Computed values

r²SCAN predicts that ScHfZr2P4 (space group P2/m) has a states at the Fermi level of 0.40 per eV per atom. r²SCAN predicts that CuPd<sub>12</sub>B<sub>4</sub> (space group Im-3) has a states at the Fermi level of 0.42 per eV per atom. r²SCAN predicts that Zn<sub>3</sub>Cr<sub>4</sub>Ta<sub>2</sub>C<sub>3</sub> (space group C2/c) has a states at the Fermi level of 0.24 per eV per atom. r²SCAN gives SnZrMg<sub>6</sub> (space group Amm2) a states at the Fermi level of 0.42 per eV per atom. r²SCAN predicts that Co<sub>5</sub>Sc<sub>2</sub>B<sub>4</sub> (space group Fmmm) has a states at the Fermi level of 0.38 per eV per atom. r²SCAN gives AgPt<sub>4</sub> (space group I4/mmm) a states at the Fermi level of 1.13 per eV per atom. r2SCAN+rVV10 gives SnSrSb (space group P4/nmm) a states at the Fermi level of 0.32 per eV per atom. r²SCAN gives Hf3TiIn4 (space group Pmna) a states at the Fermi level of 0.70 per eV per atom. r²SCAN gives pyrochlore Re<sub>2</sub>Cd<sub>2</sub>O<sub>7</sub> a states at the Fermi level of 0.23 per eV per atom. r2SCAN+rVV10 predicts that SiBiP (space group Cc) has a states at the Fermi level of 0.14 per eV per atom. r2SCAN+rVV10 predicts that Mg7InBi6 (space group R3) has a states at the Fermi level of 0.34 per eV per atom. r²SCAN predicts that Ag<sub>2</sub>RhBa<sub>4</sub> (space group C2/m) has a states at the Fermi level of 0.57 per eV per atom. r²SCAN gives Ti3Ta2Rh (space group Cmmm) a states at the Fermi level of 1.08 per eV per atom. r²SCAN predicts that PtRh<sub>4</sub>Ca<sub>2</sub>B<sub>4</sub> (space group Fmmm) has a states at the Fermi level of 0.097 per eV per atom. r²SCAN gives Ga<sub>6</sub>La (space group P4/nbm) a states at the Fermi level of 0.17 per eV per atom. r²SCAN predicts that Nb<sub>3</sub>CSb (space group Cmcm) has a states at the Fermi level of 0.50 per eV per atom. r²SCAN gives TaZrP (space group Pnma) a states at the Fermi level of 0.45 per eV per atom. r²SCAN predicts that Pt<sub>7</sub>Sc<sub>4</sub>Si<sub>2</sub> (space group Pbam) has a states at the Fermi level of 0.38 per eV per atom. r2SCAN+rVV10 gives AuBa<sub>6</sub>As<sub>2</sub>N (space group P2<sub>1</sub>/c) a states at the Fermi level of 0.21 per eV per atom. r²SCAN predicts that IrCeGe<sub>3</sub> (space group I4mm) has a states at the Fermi level of 0.28 per eV per atom. r²SCAN predicts that Pd<sub>4</sub>Ca<sub>5</sub> (space group C2/m) has a states at the Fermi level of 0.36 per eV per atom. r²SCAN predicts that GdMgCu (space group P-62m) has a states at the Fermi level of 0.75 per eV per atom. r²SCAN gives Ce2PH4 (space group R-3m) a states at the Fermi level of 0.66 per eV per atom. r²SCAN predicts that Zr7Sn (space group Fm-3m) has a states at the Fermi level of 1.29 per eV per atom. r²SCAN gives SnNi<sub>5</sub>Mn<sub>2</sub> (space group Pbam) a states at the Fermi level of 0.37 per eV per atom. r²SCAN predicts that Zn<sub>4</sub>Au<sub>3</sub>AgLa<sub>2</sub> (space group P-4m2) has a states at the Fermi level of 0.68 per eV per atom. r²SCAN gives Co3Pd2Ga8 (space group Cmmm) a states at the Fermi level of 0.28 per eV per atom. r²SCAN predicts that Ga<sub>5</sub>Pd (space group P2<sub>1</sub>/m) has a states at the Fermi level of 0.21 per eV per atom. r²SCAN gives Ir3Zn5 (space group I4/mmm) a states at the Fermi level of 0.25 per eV per atom. r²SCAN predicts that Rh<sub>2</sub>CoFe<sub>5</sub> (space group I4/mmm) has a states at the Fermi level of 0.21 per eV per atom. r²SCAN predicts that In<sub>3</sub>Pd<sub>4</sub>Y (space group P4/mmm) has a states at the Fermi level of 0.41 per eV per atom. r²SCAN gives ZnPd<sub>7</sub>Ca<sub>2</sub>P<sub>3</sub> (space group I-4m2) a states at the Fermi level of 0.32 per eV per atom.